Simulation summary

Within PBEsol, 40 nm of Si with 6×10²⁰ cm⁻³ P on 1×10¹⁸ cm⁻³ B, after 0.001 s at 1150 °C is found to have a sheet rho of 130 Ω/sq and an active doping level at the surface of 31.9 10¹⁹ cm⁻³.